crystal  space group  case  method  remark  result
Tl3VSe4  I-43m  Fe on V's site  HSE06 hybrid DFT  -  transition level above valence band (+1/0) 0.51 eV; transition level below conduction band (+1/0) 1.80 eV; transition level above valence band (0/-1) 0.70 eV; transition level below conduction band (0/-1) 1.61 eV; transition level above valence band (-1/-2) 0.84 eV; transition level below conduction band (-1/-2) 1.46 eV
SrGaBrCl2  P21/m  -  r2SCAN with spin–orbit coupling  -  valence spin splitting 0.00 meV; valence spin splitting coefficient α 0.00 eV Å; conduction spin splitting 0.00 meV; conduction spin splitting coefficient α 0.00 eV Å
α-quartz GeO2  P3121  -  r2SCAN meta-GGA  -  largest Pockels coefficient 0.99 pm/V; largest n3r 4.93 pm/V; largest n3r over the permittivity along the field 0.84 pm/V
La12Co6Sn  Im-3  -  r2SCAN with spin–orbit coupling  -  magnetic anisotropy constant 0.071 MJ/m³; magnetic anisotropy energy 0.039 meV per magnetic atom
ordered SnSe$_{1.5}$S$_{0.5}$  #6  calculated at 600 K  r2SCAN+rVV10  -  median free path (heat carriers) 18 nm; median speed (heat carriers) 2.4 km/s; median lifetime (heat carriers) 6.3 ps
PdAgF$_{3}$  #11  calculated at 300 K  r2SCAN meta-GGA  -  lattice thermal conductivity (a) 1.1 W/(m K); lattice thermal conductivity (b) 2.5 W/(m K); lattice thermal conductivity (c) 1.5 W/(m K)
C$_{4}$H$_{6}$N$_{2}$S$_{2}$Pb  #59  -  r2SCAN+D3(BJ)  doubtful  mean electron effective mass 0.69 m_e
Zn$_{5}$Cd$_{5}$S$_{8}$Te$_{2}$  #1  Tl substitutional on Cd (site 5 of 5), on 1 of 10 sublattice sites  GGA-PBEsol  doubtful: it relaxed to a cell whose proportions differ from the given one's by over 8%  substitution energy 1.51 eV